- BaSi(BO3)2 (R-3): r²SCAN unit cell volume (hexagonal axes) 330.6 Å³, number of formula units Z 3, volume per atom 11.02 Å³
- Fe8As (R-3): r²SCAN unit cell volume (hexagonal axes, Z = 3) 323.5 Å³
- rock-salt EuS (Fm-3m): PET-OMat (a learned potential that was trained on PBE), at its own relaxed structure and not DFT's unit cell volume (8 atoms) 202.2 Å³, volume per atom 25.28 Å³
- MgCdZn2S4 (Amm2): vdW-DF2 unit cell volume 377.9 Å³, number of formula units Z 2
- HfZrSn2As2 (Ima2): SevenNet-l3i5 (machine-learned potential) unit cell volume 1010 Å³, number of atoms in the cell 48, volume per atom 21.05 Å³
- RbCaAl3Si5O16 (P-1): r2SCAN+rVV10 unit cell volume 717.6 Å³, number of formula units Z 2, volume per atom 13.80 Å³
- cubic SrHfO3: GGA-PBEsol unit cell volume 69.66 Å³, number of atoms in the cell 5
- Cd2InAsS2 (Cmc21): HSE unit cell volume 637.0 Å³, number of atoms in the cell 24
- Pb3Hg2S4Te (Imm2): PET-OMat-S (machine-learned potential) unit cell volume 688.7 Å³, number of atoms in the cell 20
- Hf2ZrTiO8 (P-42m): GGA-PBE unit cell volume 131.7 Å³, number of atoms in the cell 12
- Ca2PdPt (Fm-3m): r²SCAN unit cell volume (16 atoms) 336.2 Å³, volume per atom 21.01 Å³
- ZrPt2S2Se4 (P3m1): rev-vdW-DF2 unit cell volume (Z = 1) 192.3 Å³, volume per atom 21.37 Å³
- FrNpSe3 (Pm-3m): r2SCAN+rVV10 unit cell volume 166.2 Å³, number of atoms in the cell 5
- Pt8Ir2Te3Se17 (Pm): r²SCAN unit cell volume 707.7 Å³, number of formula units Z 1
- SnSi5N8 (Pm): r²SCAN unit cell volume 158.2 Å³, number of formula units Z 1, volume per atom 11.30 Å³
- Na2PdO3 (C2/m): r²SCAN unit cell volume (24 atoms) 264.5 Å³
- In2NP (R3m): GGA-PBEsol unit cell volume (hexagonal axes) 241.7 Å³, number of atoms in the cell 12
- TiCoAs (Pnma): r²SCAN unit cell volume 159.4 Å³, number of formula units Z 4
- ScAlN2 (P63mc): r2SCAN+rVV10 unit cell volume 90.00 Å³, number of formula units Z 2
- TiCo2Sn (I4/mmm): r²SCAN unit cell volume 111.1 Å³, number of formula units Z 2
- AuInSe2 (P-4m2): GGA-PBEsol unit cell volume (Z = 1) 108.7 Å³
- Nb7W5 (Cmmm): r²SCAN unit cell volume 408.1 Å³, number of atoms in the cell 24
- HfZrTi2S8 (P3m1): r2SCAN+D3(BJ) unit cell volume 250.0 Å³, number of formula units Z 1
- LiTlRhF6 (Cmm2): r²SCAN unit cell volume (36 atoms) 511.9 Å³
- AlNbVO6 (P42nm): r2SCAN+U unit cell volume (18 atoms) 182.2 Å³
- Ti3MoC3N (Amm2): SevenNet-l3i5 (machine-learned potential) unit cell volume (16 atoms) 161.7 Å³, volume per atom 10.10 Å³
- YB2C2 (Pmmm): r²SCAN unit cell volume (Z = 1) 51.70 Å³, volume per atom 10.34 Å³
- Hf5Co6Al (Immm): r²SCAN unit cell volume (24 atoms) 365.0 Å³, volume per atom 15.21 Å³
- NiCu3 (Pmmm): EAM (force field) unit cell volume (Z = 1) 46.86 Å³
- Mg2Gd3Cd (Cmmm): GGA-PBEsol unit cell volume (Z = 2) 317.5 Å³
- Ba6PtAg (P-31c): r²SCAN unit cell volume 849.8 Å³, number of formula units Z 2
- Pt7Au2 (P-31m): r²SCAN unit cell volume 142.0 Å³, number of formula units Z 1